Computed values

crystal, space group, functional, remark, magnetic moment per formula unit [μB]
YAlN₂, "Fdd2, #43", r2SCAN, -, 0.00
YTi₃Pt, "P4/nmm, #129", optB86b-vdW, -, 0.00
IrClBr₃, "Cc, #9", PBEsol, -, 0.00
Ga₂SiO₅, "Pnnm, #58", HSE06, -, 0.00
VBi₂CrO₆, "C2/c, #15", PBE+U, another spin order may be lower, 5.0
Mn₂PdF₆, "Cm, #8", r²SCANh, -, 0.00
Ca₈Pd₇ThF₄₈, "R-3, #148", r2SCAN, -, 0.00
MgV₂Rh₃, "P4/mmm, #123", PBEsol, -, 0.23
LiScIrSb, F-43m, r2SCAN, -, 0.00
Cr2RuIr5, Amm2, r2SCAN, -, 1.5
RbHg₂F₈, "C2/m, #12", r²SCAN+rVV10, -, 1.00
SmB₂C₂, "P4/mbm, #127", r2SCAN, other calculations of this phase find no net moment, 5.62
W₂MnB₂, "Cmmm, #65", r2SCAN, -, 0.00
Hg₂UO₄, "P2/m, #10", r²SCAN+rVV10, -, 0.00
4H-SrMnO₃, -, r²SCAN+U, -, 0.00
Bi₂Cu₄O₅, "Pnna, #52", r2SCAN, -, 0.00
K2VSbS5, Pnma, r²SCAN+rVV10, -, 0.00
Bi₂Sn₂O₅, "P2₁, #4", r²SCAN+rVV10, -, 0.00
UTiNi₂H₆, "Amm2, #38", r2SCAN, the magnetic order is undecided, 0.00
TaCr, "P6₃/mmc, #194", r2SCAN, -, 0.01
Sc₃In₂N₅, "P-3m1, #164", r2SCAN, -, 0.00
Mn₆CoIr₂, "C2/m, #12", r2SCAN, -, 0.00
NaLi₅Sn₂, "R3m, #160", PBEsol, -, 0.00
BiFeO₃, "R3m, #160", LAK, other calculations of this phase find no net moment, 4.94
MgIrBi, "F-43m, #216", r2SCAN, -, 0.00
Ti₃OsB₄, "Pmmm, #47", r2SCAN, -, 0.00
HfZrFe4, P-3m1, SCAN+rVV10, another spin order may be lower, 7.44
GdOs₃B, "P6₃/mmc, #194", r2SCAN, -, 6.53
CoNi, "P-3m1, #164", PBEsol+SOC, -, 2.27
Ni₃Sn₄, "C2/m, #12", r²SCAN+rVV10, -, 0.00
NpPuI₆, "C2/c, #15", r²SCAN+rVV10, -, 9.00
LiPrGe, P-62m, r²SCAN+SOC, another spin order may be lower, 2.00